Zr3S4 in P-1 was studied in r2SCAN, where its density of states at the Fermi energy equals 0.34 per eV per atom.

CoFeTaTi in F$\bar{4}$3m was studied in BLYP, where its magnetic moment equals 0.4 Bohr magnetons per atom.

HfSi$_{3}$C$_{4}$ in P$\bar{4}$m2 (on the lattice of TiSi3C4) was studied in PBEsol, where its lowest ω$_{opt}$(Γ) (< 0 if imaginary) equals 109.2 cm⁻¹.

Sn$_{2}$Pt$_{2}$NbY in Pmn2$_{1}$ was studied in r2SCAN, where its a-axis hole effective mass equals 0.47 m0, its hole effective mass along the c axis equals 1.1 m0 and its hole effective mass along the b axis equals 6.1 m0.

Within r2SCAN, AuSmGe in P6$_{3}$mc is found to have a single-crystal elastic constant C11 of 186 GPa, a single-crystal elastic constant C12 of 84.0 GPa, a single-crystal elastic constant C13 of 72.1 GPa, a single-crystal elastic constant C33 of 92.1 GPa and a single-crystal elastic constant C44 of 53.9 GPa.

Within r²SCAN+rVV10, non-crystalline 63Al$_{2}$O$_{3}$-31.9MgO-5La$_{2}$O$_{3}$ (mol%) (remark: a learned potential made the glass) is found to have a harmonic c$_{V}$ at 100 K of 0.222 J g⁻¹ K⁻¹, a harmonic c$_{V}$ at 150 K of 0.382 J g⁻¹ K⁻¹, a harmonic c$_{V}$ at 200 K of 0.521 J g⁻¹ K⁻¹, a harmonic c$_{V}$ at 250 K of 0.633 J g⁻¹ K⁻¹, a harmonic c$_{V}$ at 300 K of 0.721 J g⁻¹ K⁻¹ and a harmonic c$_{V}$ at 400 K of 0.840 J g⁻¹ K⁻¹.

RhNi$_{2}$Fe in P4/mmm was studied in r2SCAN, where its shear modulus equals 103 GPa, its tensile modulus equals 267 GPa, its Poisson's ratio equals 0.30, its mass density equals 9.65 g/cm3, its incompressibility K equals 218 GPa and its A$_{U}$ equals 1.2.

Zn$_{2}$Au$_{2}$La$_{3}$Si$_{4}$ in Immm was studied in r2SCAN, where its enthalpy of formation equals -0.8 eV atom⁻¹.

Within r2SCAN, TaNbMo6 in Amm2 is found to have a Ta 5d partial density of states at the Fermi level per eV per Ta atom of 0.28, a Nb 4d partial density of states at the Fermi level per eV per Nb atom of 0.32 and a Mo 4d partial density of states at the Fermi level per eV per Mo atom of 0.35.

C3H4AgN3 in Pna21, no. 33 was studied in r2SCAN, where its NLO coefficient d$_{powder}$ equals 0.84 pm/V, its max. d$_{SHG}$ (all polarizations parallel) equals 1.34 pm/V and its nonlinear optical Miller delta δ$_{M}$ equals 0.082 pm/V.

Pt$_{2}$Ni$_{3}$ in Pm was studied in r2SCAN, where its bulk modulus equals 216 GPa.

Within PBEsol, Pd$_{2}$Si in Fm$\bar{3}$m is found to have an average DOS within approximately ±0.4 eV of the Fermi level of 0.479 states/eV per atom and a highest zone-center phonon frequency of the computed cell of 327.7 cm⁻¹.